Calculated properties

r2SCAN+rVV10 run on triclinic CmCl5 (P-1) finished: mdh* = 12 m_e, NV (300 K) = 1.1e+21 per cm³, spacing between the uppermost valence band and the next one of like spin = 0.00 eV
r2SCAN+rVV10 run on Tl2CN2 (P-1) finished: mdh* = 1.6 m_e, NV (300 K) = 4.9e+19 per cm³, VB1–VB2 splitting = 0.15 eV
r2SCAN+rVV10 run on monoclinic InSI (P21/c) finished: mdh* = 5.5 m_e, NV (300 K) = 3.2e+20 per cm³, VB1–VB2 splitting = 0.00 eV
r2SCAN+rVV10 run on monoclinic Bi2OS2 (C2/m) finished: mdh* = 6.8 m_e, NV (300 K) = 4.4e+20 per cm³, VB1–VB2 splitting = 0.17 eV
r2SCAN+rVV10 run on triclinic indium selenide (InSe3) (P1) finished: mdh* = 2.5 m_e, NV (300 K) = 9.9e+19 per cm³, VB1–VB2 splitting = 0.42 eV
r2SCAN+rVV10 run on triclinic C4H6Ag2F6O7S2 (P-1) finished: mdh* = 10 m_e, NV (300 K) = 8.3e+20 per cm³, VB1–VB2 splitting = 0.05 eV
r2SCAN+rVV10 run on monoclinic Nd2NI3 (C2/m) finished: mdh* = 5.7 m_e, NV (300 K) = 3.5e+20 per cm³, VB1–VB2 splitting = 0.00 eV
r2SCAN+rVV10 run on monoclinic C6H17Ag2N3O5S2 (P21) finished: mdh* = 8.1 m_e, NV (300 K) = 5.8e+20 per cm³, VB1–VB2 splitting = 0.13 eV
r2SCAN+rVV10 run on monoclinic platinum tin selenide (Pt2SnSe6) (C2/m) finished: mdh* = 1.1 m_e, NV (300 K) = 3e+19 per cm³, VB1–VB2 splitting = 0.48 eV
r2SCAN+rVV10 run on Bi2Se3 (C2/m) finished: mdh* = 1.5 m_e, NV (300 K) = 4.5e+19 per cm³, VB1–VB2 splitting = 0.15 eV
r2SCAN+U+rVV10 run on monoclinic indium chromium iodide (InCrI6) (C2) finished: mdh* = 1.7 m_e, NV (300 K) = 5.8e+19 per cm³, spacing between the uppermost valence band and the next one of like spin = 0.02 eV
r2SCAN+U+rVV10 run on orthorhombic TiOBr (Pmmn) finished: mdh* = 5.8 m_e, NV (300 K) = 3.5e+20 per cm³, spacing between the uppermost valence band and the next one of like spin = 0.02 eV
r2SCAN+rVV10 run on monoclinic TlPbO2Br (P21/m) finished: mdh* = 3.0 m_e, NV (300 K) = 1.3e+20 per cm³, VB1–VB2 splitting = 0.44 eV
r2SCAN+rVV10 run on monoclinic CdBrF (P21/m) finished: mdh* = 3.1 m_e, NV (300 K) = 1.4e+20 per cm³, VB1–VB2 splitting = 0.15 eV
r2SCAN+rVV10 run on monoclinic NaCl·2H2O (P21/c) finished: mdh* = 17 m_e, NV (300 K) = 1.8e+21 per cm³, VB1–VB2 splitting = 0.00 eV
r2SCAN+rVV10 run on monoclinic rubidium lithium lead selenide (RbLiPbSe2) (C2/m) finished: mdh* = 4.3 m_e, NV (300 K) = 2.2e+20 per cm³, VB1–VB2 splitting = 0.17 eV
r2SCAN+rVV10 run on triclinic NbS2BrCl (P-1) finished: mdh* = 4.7 m_e, NV (300 K) = 2.6e+20 per cm³, VB1–VB2 splitting = 0.80 eV
r2SCAN+rVV10 run on monoclinic C12H11CdN9O3 (C2) finished: mdh* = 11 m_e, NV (300 K) = 9.6e+20 per cm³, VB1–VB2 splitting = 0.00 eV
r2SCAN+rVV10 run on orthorhombic ZnBrCl (Cmc21) finished: mdh* = 2.0 m_e, NV (300 K) = 7e+19 per cm³, VB1–VB2 splitting = 0.01 eV
r2SCAN+U+rVV10 run on orthorhombic Ti2IBr3 (Pmn21) finished: mdh* = 11 m_e, NV (300 K) = 8.7e+20 per cm³, spacing between the uppermost valence band and the next one of like spin = 0.02 eV
r2SCAN+rVV10 run on monoclinic NaAg2ICl8 (P2/m) finished: mdh* = 7.6 m_e, NV (300 K) = 5.3e+20 per cm³, spacing between the uppermost valence band and the next one of like spin = 0.04 eV